Calculated properties

compound & symmetry & system & theory & lowest optical phonon at the zone centre (negative if imaginary) [cm⁻¹] \\
\hline
GaRu$_5$ & No. 65 & on the lattice of Fe5Ga & HSE06 hybrid DFT & 80.67 \\
thortveitite (Sc2Si2O7) & C2/m & - & r2SCAN meta-GGA & 139.3 \\
In3Ga5Se5S3 & P3m1 & - & HSE06+D3(BJ) & 15.61 \\
Sn$_5$CoLa & No. 123 & - & DFT-LDA & 12.49 \\
AgAlSe$_2$ (silver aluminum selenide) & No. 166 & - & GGA-PBEsol & 50.34 \\
WO2F2 & Cmcm & - & DFT-LDA & 53.97 \\
NbCsNa$_2$O$_4$ & No. 121 & -2% biaxial strain in the (001) plane & HSE06 hybrid DFT & 85.54 \\
AuPtAg$_{10}$ & No. 69 & +1.5% biaxial strain in the (100) plane & MACE-MPA-0 (machine-learned potential) & 38.83 \\
Cs$_2$SiCl$_5$I & No. 107 & - & HSE06 hybrid DFT & 32.11 \\
GaY$_3$N & No. 221 & - & MACE-MPA-0 (machine-learned potential) & 115.4 \\
Li4BaAs2 & R-3m & - & PET-OMAD-S (machine-learned potential) & 77.63 \\
GaCoLa$_2$Sb & No. 123 & - & MACE-MPA-0 (machine-learned potential) & 36.73 \\